DFT results

When Ca4SnSe5 [C2/m] is calculated with r2SCAN+rVV10 and r2SCAN, the frequency of the strongest IR mode is 183 cm^-1, the integrated intensity of the strongest infrared absorption band is 812 km/mol, the total integrated IR intensity is 3384 km/mol and the max. polar LO freq. is 256 cm^-1.